## Bi2(SeO3)3 (bismuth(III) selenite) [P2_1/c, no. 14], O monovacancy, site 4e at 0.06 0.05 0.43, in the growth that favours it most
r2SCAN with HSE06 band edges results
remark: further charges may be stable
formation energy with Fermi level in mid gap: 1.07 eV

## ordered Ge0.125Si0.875 [P-43m, no. 215], H interstitial, in the growth that favours it most
r2SCAN with HSE06 band edges results
formation energy with Fermi level in mid gap: 2.06 eV

## h-BN [P63/mmc], S on N's site, in the growth that favours it most
r2SCAN+rVV10 with HSE06 band edges results
formation energy with Fermi level in mid gap: 2.99 eV

## CaGa2Se4 [Fddd], interstitial Ga, in the growth that favours it most
r2SCAN with HSE06 band edges results
remark: further charges may be stable
formation energy with Fermi level in mid gap: 1.52 eV

## AgInS2 [R-3m], N on S's site, in the growth that favours it most
r2SCAN with HSE06 band edges results
formation energy with Fermi level in mid gap: 3.58 eV

## BaMgBiF [P4/nmm, no. 129], C incorporated on the Bi sublattice, in the growth that favours it most
r2SCAN+rVV10 with HSE06 band edges results
formation energy with Fermi level in mid gap: 2.18 eV

## ordered Mg0.75Zn0.25O [Pm-3m, no. 221], Ho incorporated on the Zn sublattice, in the growth that favours it most
r2SCAN with HSE06 band edges results
remark: further charges may be stable
formation energy with Fermi level in mid gap: 1.22 eV

## Tl3BSe3 [P2_1/m, no. 11], Pb incorporated on the Tl sublattice, site 4f at 0.27 0.56 0.67, in the growth that favours it most
r2SCAN+rVV10 with HSE06 band edges results
formation energy with Fermi level in mid gap: 0.75 eV

## hexagonal gallium monosulfide, F incorporated on the S sublattice, in the growth that favours it most
r2SCAN+rVV10 with HSE06 band edges results
formation energy with Fermi level in mid gap: 1.72 eV

## ordered W0.25Mo0.75Se0.5S1.5 [P-6m2, no. 187], Se monovacancy, in the growth that favours it most
r2SCAN+rVV10 with HSE06 band edges results
formation energy with Fermi level in mid gap: 1.41 eV

## SrLaMgTaO6 [Pc, no. 7], Sr monovacancy, in the growth that favours it most
r2SCAN with HSE06 band edges results
formation energy with Fermi level in mid gap: 0.45 eV

## Ca2TiSnSi2O10 [P-1, no. 2], O monovacancy, site 2i at 0.27 0.39 0.6, in the growth that favours it most
r2SCAN with HSE06 band edges results
remark: further charges may be stable
formation energy with Fermi level in mid gap: 0.36 eV

## Cu2MgSiSe2S2 [Fmm2, no. 42], H interstitial, in the growth that favours it most
r2SCAN with HSE06 band edges results
formation energy with Fermi level in mid gap: 1.75 eV

## K2NiF4-type Ba2ZrS4, S monovacancy, site 4e at 0 0 0.16, in the growth that favours it most
r2SCAN+rVV10 with HSE06 band edges results
remark: further charges may be stable; The perfect crystal gains by a distortion that a defect or a carrier set off in another calculation, so it is probably unstable at 0 K, and these numbers are for the undistorted form
formation energy with Fermi level in mid gap: -1.40 eV

## chalcopyrite silver gallium ditelluride, Si incorporated on the Ga sublattice, in the growth that favours it most
r2SCAN+rVV10 with HSE06 band edges results
remark: further charges may be stable
formation energy with Fermi level in mid gap: 0.62 eV

## BiSb3Te6 [P2_1/m, no. 11], Sb monovacancy, site 2e at 0.58 0.25 0.64, in the growth that favours it most
r2SCAN+rVV10 with HSE06 band edges results
remark: further charges may be stable
formation energy with Fermi level in mid gap: 0.10 eV